Y2CuSe4 in #11 was studied in r2SCAN, where its energy above the hull (EAH) equals 86 meV/atom, its E_coh per atom equals 4.72 eV per atom, its D(EF) equals 0.07 per eV per atom, its Sommerfeld parameter γ from the bare DOS at EF equals 1.12 mJ/(mol K²) and its crystal density equals 5.88 g cm⁻³. Within r2SCAN, ZnGa2Bi2 in P4/mbm is found to have an energy above the hull (EAH) of 177 meV/atom, an E_coh per atom of 2.19 eV per atom, a D(EF) of 0.47 per eV per atom, a Sommerfeld parameter γ from the bare DOS at EF of 5.55 mJ/(mol K²), a crystal density of 8.41 g cm⁻³ and a formation energy E_f calculated with spin–orbit coupling (SOC) of 0.160 eV per atom. Within PBEsol+DMFT, a (111)-oriented film of TaRh3 (approximately 11 Å thick) is found to have a linear specific heat coefficient γ of 9.548 mJ/(mol K²). Within r2SCAN, Sc3MgFe in #51 is found to have an energy above the hull (EAH) of 114 meV/atom, an E_coh per atom of 3.64 eV per atom, a D(EF) of 0.74 per eV per atom, a Sommerfeld parameter γ from the bare DOS at EF of 8.80 mJ/(mol K²) and a crystal density of 3.35 g cm⁻³. Within PBEsol+DMFT, TiFe3Al2 in #123 ((001)-plane biaxial strain: -2.4%) is found to have a linear specific heat coefficient γ of 30.300 mJ/(mol K²). Within r2SCAN, Zn2GaSiAs4 in #121 is found to have an energy above the hull (EAH) of 50 meV/atom, an E_coh per atom of 3.00 eV per atom, a D(EF) of 0.36 per eV per atom, a Sommerfeld parameter γ from the bare DOS at EF of 6.80 mJ/(mol K²) and a crystal density of 5.01 g cm⁻³. Within r2SCAN, YCu2Sb2 in #63 is found to have an energy above the hull (EAH) of 35 meV/atom, an E_coh per atom of 3.93 eV per atom, a D(EF) of 0.23 per eV per atom, a Sommerfeld parameter γ from the bare DOS at EF of 2.75 mJ/(mol K²), a crystal density of 7.42 g cm⁻³ and a formation energy E_f calculated with spin–orbit coupling (SOC) of -0.525 eV per atom. KMgAs in #129 was studied in r2SCAN+rVV10, where its vibrational entropy at 50 K equals 10.5 J/(mol K), its vibrational entropy at 100 K equals 35.4 J/(mol K), its vibrational entropy at 200 K equals 75.9 J/(mol K), its vibrational entropy at 298 K equals 103.2 J/(mol K), its vibrational entropy at 600 K equals 153.9 J/(mol K) and its vibrational entropy at 1000 K equals 191.7 J/(mol K). BaMg5Ge2 in #71 was studied in r2SCAN, harmonic, where its high-to-low edge ratio of the lowest-lying vibrational band gap at the r2SCAN level (1 if no gap opens) equals 1.04, its ZPVE (r²SCAN) equals 31.0 meV/atom and its DFT (r2SCAN) vibrational entropy at T = 298 K equals 268.8 J/(mol K). Within PBEsol+DMFT, TaCo2 in #227 (under an applied pressure of 12 GPa) is found to have a linear specific heat coefficient γ of 15.867 mJ/(mol K²). Within r2SCAN, YCo2Al5 in #71 is found to have an energy above the hull (EAH) of 96 meV/atom, an E_coh per atom of 4.38 eV per atom, a D(EF) of 0.54 per eV per atom, a Sommerfeld parameter γ from the bare DOS at EF of 10.16 mJ/(mol K²) and a crystal density of 4.41 g cm⁻³. Within PBEsol+DMFT, L12 PtNi3 in Pm-3m is found to have a linear specific heat coefficient γ of 41.32 mJ/(mol K²). Within PBEsol, GaInAsSb in #25 is found to have a lowest zone-centre optic mode frequency (negative when imaginary) of 46.66 cm^-1, a direction-averaged CLTE at room temperature of 5.850 ppm/°C, an average Grüneisen parameter at room temperature of 0.666, a Cp at room temperature of 95.64 J/(mol K) and an entropy at 298.15 K of 157.32 J/(mol K). Within r2SCAN, half-Heusler MgCuBi in F-43m is found to have a heat capacity at constant volume (50 K) of 29.1 J/(mol K), a heat capacity at constant volume (100 K) of 54.3 J/(mol K), a heat capacity at constant volume (200 K) of 68.4 J/(mol K), a heat capacity at constant volume (298 K) of 71.7 J/(mol K), a heat capacity at constant volume (600 K) of 74.1 J/(mol K) and a heat capacity at constant volume (1000 K) of 74.7 J/(mol K). Mg2Zr2PdAuIn2 in #115 was studied in PBEsol+DMFT, where its linear specific heat coefficient γ equals 8.128 mJ/(mol K²). Within r2SCAN+rVV10, Ba3SeF3 in R-3 is found to have a vibrational entropy at 50 K of 36.4 J/(mol K), a vibrational entropy at 100 K of 102.9 J/(mol K), a vibrational entropy at 200 K of 202.3 J/(mol K), a vibrational entropy at 298 K of 267.4 J/(mol K), a vibrational entropy at 600 K of 387.1 J/(mol K) and a vibrational entropy at 1000 K of 475.3 J/(mol K). Within r2SCAN, Ti4CrBi2 in #140 is found to have an energy above the hull (EAH) of 0.0 meV/atom, an E_coh per atom of 4.05 eV per atom, a D(EF) of 0.25 per eV per atom, a Sommerfeld parameter γ from the bare DOS at EF of 4.06 mJ/(mol K²), a crystal density of 7.77 g cm⁻³ and a formation energy E_f calculated with spin–orbit coupling (SOC) of -0.202 eV per atom. MnNi14Ge in #123 was studied in r2SCAN, where its energy above the hull (EAH) equals 31 meV/atom, its E_coh per atom equals 4.60 eV per atom, its D(EF) equals 1.16 per eV per atom, its Sommerfeld parameter γ from the bare DOS at EF equals 43.7 mJ/(mol K²) and its crystal density equals 9.09 g cm⁻³. Within r2SCAN, Ba2Mg(BO3)2 in #166 is found to have a vibrational entropy at 50 K of 19 J/(mol K), a vibrational entropy at 100 K of 60 J/(mol K), a vibrational entropy at 200 K of 145 J/(mol K), a vibrational entropy at 298 K of 213 J/(mol K), a vibrational entropy at 600 K of 364 J/(mol K) and a vibrational entropy at 1000 K of 493 J/(mol K). Within r2SCAN, Ti2Rh2Zn in #71 is found to have an energy above the hull (EAH) of 172 meV/atom, an E_coh per atom of 4.91 eV per atom, a D(EF) of 0.73 per eV per atom, a Sommerfeld parameter γ from the bare DOS at EF of 8.65 mJ/(mol K²) and a crystal density of 7.90 g cm⁻³. scheelite CaWO4 was studied in r2SCAN, where its vibrational entropy at 50 K equals 10.2 J/(mol K), its vibrational entropy at 100 K equals 34.8 J/(mol K), its vibrational entropy at 200 K equals 85.2 J/(mol K), its vibrational entropy at 298 K equals 126.0 J/(mol K), its vibrational entropy at 600 K equals 214.2 J/(mol K) and its vibrational entropy at 1000 K equals 286.2 J/(mol K). Experiment gives CaWO4 (I41/a) a standard entropy of 126.4 J/(mol K) (scheelite, 298.15 K). CsCuHfSe3 in #63 was studied in r2SCAN, harmonic, where its high-to-low edge ratio of the lowest-lying vibrational band gap at the r2SCAN level (1 if no gap opens) equals 1, its ZPVE (r²SCAN) equals 22.4 meV/atom and its DFT (r2SCAN) vibrational entropy at T = 298 K equals 254.4 J/(mol K). Within r2SCAN, RaHg4F12 in #229 is found to have an energy above the hull (EAH) of 37 meV/atom, an E_coh per atom of 2.68 eV per atom, a D(EF) of 0.28 per eV per atom, a Sommerfeld parameter γ from the bare DOS at EF of 11.4 mJ/(mol K²), a crystal density of 6.11 g cm⁻³ and a formation energy E_f calculated with spin–orbit coupling (SOC) of -1.864 eV per atom. Within PBEsol+DMFT, Co2NiCu in #11 is found to have a linear specific heat coefficient γ of 74.96 mJ/(mol K²).